Within r2SCAN, Am2O2I in C2/m is found to have a single-crystal elastic constant C46 of 0.1 GPa.
the calcium thorium plutonium nitride Ca3ThPu2N6 in C2/m was studied in r2SCAN, where its mean atomic volume equals 16 A^3/atom.
Within r2SCAN+U, Rb7GdFe6O2(PO4)8 in P-1 is found to have a Fe 3d PDOS per atom integrated over occupied states of 5.6, a Fe 3d-band center vs. VBM (occupied states) of -5.64 eV, a P 3p PDOS per atom integrated over occupied states of 1.0, a P 3p-band center vs. VBM (occupied states) of -5.25 eV, an O 2p PDOS per atom integrated over occupied states of 5.1 and an O 2p-band center vs. VBM (occupied states) of -2.98 eV.
LiCd4Ge5O14(OH) in P-1 was studied in r2SCAN, where its electron effective mass at 17° from the normal to the ac plane equals 0.31 m0, its electron effective mass m_e* at 13° from a equals 0.33 m0 and its m_e* at 11° from c equals 0.34 m0.
Within OFR2, Hf substituting for Ca in Ca2Ni3GaSi4 in P-4m2 (1 in 8) (remark: doubtful: it includes the strain energy of another functional's geometry) is found to have a ΔE_sub of -0.1 eV.
Within r2SCAN, the cesium cerium oxide Cs2CeO3 in Cmc2_1 is found to have a slope of E_g versus pressure of 0.9 meV/GPa, a calculated ∂E_g/∂(ln V) of -0.03 eV, a calculated logarithmic volume derivative of the minimum direct bandgap of -0.04 eV and a B of 36.8 GPa.
Within r2SCAN, intermetallic PtCu3Au in C2/c is found to have an ε_2^inter(3 eV) of 9.7 and an ε_2^inter(5 eV) of 5.5.
K2SbCl3F2 in P2_12_12_1 was studied in HSE06, where its calculated E_gap equals 5.2 eV. As measured, K2SbCl3F2 (phase not stated) has an optical gap of 4.01 eV.